First-principles data

MAX-phase niobium gallium carbide (0001) surface by r2SCAN meta-GGA (remark: on the Nb side of (0001), next to Nb) -> r2SCAN N₂* dissociation barrier 0.84 eV, E_ads(dissociated N₂, adjacent fragments, r2SCAN) -4.93 eV
Ca₂PdGa₃ (201̄) surface (Cm) by r2SCAN meta-GGA (remark: on the first side of (20−1), next to Ca, Ga and Pd) -> r2SCAN N₂* dissociation barrier 1.73 eV, N₂ dissociation barrier starting from the gas-phase molecule at the r2SCAN level 1.46 eV, E_ads(dissociated N₂, adjacent fragments, r2SCAN) 0.50 eV, transition-state energy E_TS for dissociative adsorption of N₂ (r²SCAN) 1.461 eV